DFT results

FeMoV2 (space group P4/mmm)
functional: r2SCAN meta-GGA
energy above hull: 39 meV/atom
cohesive energy: 4.99 eV/atom
states at Fermi level: 0.62 per eV per atom
unenhanced Sommerfeld coefficient: 5.84 mJ/(mol K²)
density: 7.81 g/cm³

Cr2Te2IBr (space group Pmm2)
functional: r2SCAN+rVV10
energy above hull: 24 meV/atom
cohesive energy: 3.19 eV/atom
states at Fermi level: 0.17 per eV per atom
unenhanced Sommerfeld coefficient: 2.34 mJ/(mol K²)
density: 5.55 g/cm³
formation energy with spin-orbit coupling: -0.611 eV/atom

Ir2RuNb3 (space group Cmmm)
functional: r2SCAN meta-GGA
energy above hull: 66 meV/atom
cohesive energy: 7.08 eV/atom
states at Fermi level: 0.85 per eV per atom
unenhanced Sommerfeld coefficient: 12.06 mJ/(mol K²)
density: 13.36 g/cm³
formation energy with spin-orbit coupling: -0.444 eV/atom

Ag5S (space group Cmmm)
functional: r2SCAN meta-GGA
energy above hull: 77 meV/atom
cohesive energy: 2.87 eV/atom
states at Fermi level: 0.20 per eV per atom
unenhanced Sommerfeld coefficient: 2.76 mJ/(mol K²)
density: 9.08 g/cm³

SrMgSb2 (space group I4/mmm)
functional: r2SCAN+rVV10
energy above hull: 28 meV/atom
cohesive energy: 3.20 eV/atom
states at Fermi level: 0.19 per eV per atom
unenhanced Sommerfeld coefficient: 1.80 mJ/(mol K²)
density: 4.98 g/cm³
formation energy with spin-orbit coupling: -0.862 eV/atom

NiLaGe2 (space group Cmcm)
functional: r2SCAN meta-GGA
energy above hull: 0.0 meV/atom
cohesive energy: 4.90 eV/atom
states at Fermi level: 0.45 per eV per atom
unenhanced Sommerfeld coefficient: 4.24 mJ/(mol K²)
density: 7.36 g/cm³

Cu2MnV3(PO4)6 (space group P1)
functional: r2SCAN+U
energy above hull: 39 meV/atom
states at Fermi level: 0.25 per eV per atom
unenhanced Sommerfeld coefficient: 21.6 mJ/(mol K²)
density: 3.50 g/cm³

ZnSr2Si (space group Amm2)
functional: r2SCAN meta-GGA
energy above hull: 46 meV/atom
cohesive energy: 2.81 eV/atom
states at Fermi level: 0.37 per eV per atom
unenhanced Sommerfeld coefficient: 3.48 mJ/(mol K²)
density: 3.75 g/cm³

B11 AuTi (space group P4/nmm)
functional: r2SCAN meta-GGA
energy above hull: 6 meV/atom
cohesive energy: 4.52 eV/atom
states at Fermi level: 0.51 per eV per atom
unenhanced Sommerfeld coefficient: 2.38 mJ/(mol K²)
density: 12.08 g/cm³
formation energy with spin-orbit coupling: -0.499 eV/atom

RhBa2O4 (space group I4_1/acd)
functional: r2SCAN meta-GGA
energy above hull: 10 meV/atom
cohesive energy: 5.13 eV/atom
states at Fermi level: 0.39 per eV per atom
unenhanced Sommerfeld coefficient: 6.44 mJ/(mol K²)
density: 6.86 g/cm³

Ti3ON3 (space group I-43m)
functional: r2SCAN meta-GGA
energy above hull: 58 meV/atom
cohesive energy: 6.54 eV/atom
states at Fermi level: 0.20 per eV per atom
unenhanced Sommerfeld coefficient: 3.36 mJ/(mol K²)
density: 4.49 g/cm³

PtIr2V3 (space group P4/mmm)
functional: r2SCAN meta-GGA
energy above hull: 46 meV/atom
cohesive energy: 6.24 eV/atom
states at Fermi level: 0.87 per eV per atom
unenhanced Sommerfeld coefficient: 12.30 mJ/(mol K²)
density: 14.65 g/cm³
formation energy with spin-orbit coupling: -0.582 eV/atom

HfTiRu2 (space group P4/mmm)
functional: r2SCAN meta-GGA
energy above hull: 30 meV/atom
cohesive energy: 6.73 eV/atom
states at Fermi level: 0.19 per eV per atom
unenhanced Sommerfeld coefficient: 1.80 mJ/(mol K²)
density: 11.37 g/cm³
formation energy with spin-orbit coupling: -0.826 eV/atom

BiCu2Y2 (space group P4/mbm)
functional: r2SCAN meta-GGA
energy above hull: 122 meV/atom
cohesive energy: 4.14 eV/atom
states at Fermi level: 0.43 per eV per atom
unenhanced Sommerfeld coefficient: 5.05 mJ/(mol K²)
density: 7.77 g/cm³
formation energy with spin-orbit coupling: -0.454 eV/atom

Ni15Co4Mo (space group P4/mmm)
functional: r2SCAN meta-GGA
energy above hull: 45 meV/atom
cohesive energy: 4.69 eV/atom
states at Fermi level: 1.13 per eV per atom
unenhanced Sommerfeld coefficient: 53.2 mJ/(mol K²)
density: 9.27 g/cm³

BiPd5Mg2 (space group I4/mmm)
functional: r2SCAN meta-GGA
energy above hull: 56 meV/atom
cohesive energy: 3.75 eV/atom
states at Fermi level: 0.36 per eV per atom
unenhanced Sommerfeld coefficient: 6.80 mJ/(mol K²)
density: 9.97 g/cm³
formation energy with spin-orbit coupling: -0.444 eV/atom

SnTi2Sc (space group Cmcm)
functional: r2SCAN meta-GGA
energy above hull: 0.0 meV/atom
cohesive energy: 4.61 eV/atom
states at Fermi level: 0.63 per eV per atom
unenhanced Sommerfeld coefficient: 5.96 mJ/(mol K²)
density: 5.25 g/cm³
formation energy with spin-orbit coupling: -0.445 eV/atom

Ir2RuSc3 (space group P-3m1)
functional: r2SCAN meta-GGA
energy above hull: 0.0 meV/atom
cohesive energy: 6.42 eV/atom
states at Fermi level: 0.39 per eV per atom
unenhanced Sommerfeld coefficient: 5.58 mJ/(mol K²)
density: 10.45 g/cm³
formation energy with spin-orbit coupling: -0.972 eV/atom

B2 HgMn
functional: r2SCAN meta-GGA
energy above hull: 41 meV/atom
cohesive energy: 1.80 eV/atom
states at Fermi level: 0.46 per eV per atom
unenhanced Sommerfeld coefficient: 2.16 mJ/(mol K²)
density: 11.62 g/cm³
formation energy with spin-orbit coupling: -0.019 eV/atom
lab value: formation enthalpy -1 kcal/mol

Au3Mg9Ca (space group C2/m)
functional: r2SCAN meta-GGA
energy above hull: 81 meV/atom
cohesive energy: 2.48 eV/atom
states at Fermi level: 0.41 per eV per atom
unenhanced Sommerfeld coefficient: 12.6 mJ/(mol K²)
density: 5.18 g/cm³
formation energy with spin-orbit coupling: -0.360 eV/atom

1T-PtSe2 (space group P-3m1)
functional: r2SCAN+rVV10
energy above hull: 0.0 meV/atom
cohesive energy: 4.28 eV/atom
states at Fermi level: 0.08 per eV per atom
unenhanced Sommerfeld coefficient: 0.57 mJ/(mol K²)
density: 9.23 g/cm³
formation energy with spin-orbit coupling: -0.435 eV/atom
lab value: density 9.53 g/cm³

Zn6Pd5 (space group Immm)
functional: r2SCAN meta-GGA
energy above hull: 37 meV/atom
cohesive energy: 3.18 eV/atom
states at Fermi level: 0.31 per eV per atom
unenhanced Sommerfeld coefficient: 8.1 mJ/(mol K²)
density: 9.51 g/cm³

Au3Ni4 (space group I4/mmm)
functional: r2SCAN meta-GGA
energy above hull: 103 meV/atom
cohesive energy: 4.02 eV/atom
states at Fermi level: 0.75 per eV per atom
unenhanced Sommerfeld coefficient: 12.32 mJ/(mol K²)
density: 14.41 g/cm³
formation energy with spin-orbit coupling: 0.090 eV/atom

NbCuGa (space group I4/mmm)
functional: r2SCAN meta-GGA
energy above hull: 65 meV/atom
cohesive energy: 4.65 eV/atom
states at Fermi level: 0.41 per eV per atom
unenhanced Sommerfeld coefficient: 2.88 mJ/(mol K²)
density: 8.45 g/cm³

AlHfB4 (space group P6/mmm)
functional: r2SCAN meta-GGA
energy above hull: 91 meV/atom
cohesive energy: 6.26 eV/atom
states at Fermi level: 0.21 per eV per atom
unenhanced Sommerfeld coefficient: 3.00 mJ/(mol K²)
density: 7.48 g/cm³
formation energy with spin-orbit coupling: -0.475 eV/atom

Hg3Fr2Po2 (space group C2/m)
functional: r2SCAN+rVV10
energy above hull: 46 meV/atom
states at Fermi level: 0.005 per eV per atom
unenhanced Sommerfeld coefficient: 0.077 mJ/(mol K²)
density: 8.38 g/cm³
formation energy with spin-orbit coupling: -0.486 eV/atom

Sn2Pd2Mg2Sr (space group R-3m)
functional: r2SCAN meta-GGA
energy above hull: 59 meV/atom
cohesive energy: 3.47 eV/atom
states at Fermi level: 0.41 per eV per atom
unenhanced Sommerfeld coefficient: 6.79 mJ/(mol K²)
density: 6.08 g/cm³
formation energy with spin-orbit coupling: -0.619 eV/atom

ZnIrNiSr (space group R3m)
functional: r2SCAN meta-GGA
energy above hull: 41 meV/atom
cohesive energy: 4.03 eV/atom
states at Fermi level: 0.53 per eV per atom
unenhanced Sommerfeld coefficient: 5.00 mJ/(mol K²)
density: 8.29 g/cm³
formation energy with spin-orbit coupling: -0.259 eV/atom

InZnAg3 (space group P-1)
functional: r2SCAN meta-GGA
energy above hull: 36 meV/atom
cohesive energy: 2.51 eV/atom
states at Fermi level: 0.23 per eV per atom
unenhanced Sommerfeld coefficient: 2.65 mJ/(mol K²)
density: 9.45 g/cm³

Sn6V6Dy (space group P6/mmm)
functional: r2SCAN meta-GGA
remark: 4f levels left out
energy above hull: 5 meV/atom
states at Fermi level: 0.31 per eV per atom
unenhanced Sommerfeld coefficient: 9.4 mJ/(mol K²)
density: 8.20 g/cm³
formation energy with spin-orbit coupling: -0.260 eV/atom

Ce2Br5F2 (space group Cmmm)
functional: r2SCAN+U
energy above hull: 88 meV/atom
states at Fermi level: 0.92 per eV per atom
unenhanced Sommerfeld coefficient: 19.62 mJ/(mol K²)
density: 3.95 g/cm³

Ga2PtPd (space group P2_1)
functional: r2SCAN meta-GGA
energy above hull: 2 meV/atom
cohesive energy: 4.55 eV/atom
states at Fermi level: 0.22 per eV per atom
unenhanced Sommerfeld coefficient: 2.04 mJ/(mol K²)
density: 12.36 g/cm³
formation energy with spin-orbit coupling: -0.665 eV/atom